Computed values

Na2BaNp2O7 (No. 139) was studied in DFT (r2SCAN), where its n-type DOS effective mass equals 7.1 m_e, its conduction band effective density of states Nc at 300 K equals 4.8e+20 per cm³, its gap to the next-higher conduction band in the same spin channel equals 0.04 eV, its hole effective mass equals 2.7 m_e, its valence-band density-of-states effective mass equals 3.9 m_e and its effective density of states at the valence band edge at 300 K equals 1.9e+20 per cm³.